Calculated properties

Q: What does r2SCAN+U give for LiCrVP₄O₁₄ (P1, triclinic)?
A: The volume of the conventional unit cell is 252.0 Å³ and the number of formula units Z is 1.

Task: estimate the OFR2 result for Ti2NbAl3 (Cmmm).
Answer: volume of the conventional unit cell 191.8 Å³, number of atoms in the cell 12 and volume per atom 15.98 Å³

Q: What does hybrid DFT (HSE06) give for Sn₂Nb₃TaO₁₂ (P1, triclinic)?
A: The volume of the conventional unit cell is 233.7 Å³, the number of formula units Z is 1 and the volume per atom is 12.98 Å³.

Task: estimate the DFT (LDA) result for SnNbS₂Se₂ (P6̄m2, hexagonal).
Answer: volume of the conventional unit cell 123.0 Å³, number of atoms in the cell 6 and volume per atom 20.49 Å³